TiVO3 in No. 161 was studied in PBE, where its unit cell volume (hexagonal axes, 30 atoms) equals 309.7 Å³.

TiTa2NbN4 in I-4m2 was studied in r2SCAN, where its unit cell volume (16 atoms) equals 166.3 Å³.